DFT results

ordered Zn0.75Cd0.25Se0.5S0.25Te0.25 (Pmm2, orthorhombic) was studied in Stillinger-Weber (force field), where its unit-cell volume equals 197.8 Å³ and its number of atoms in the cell equals 8.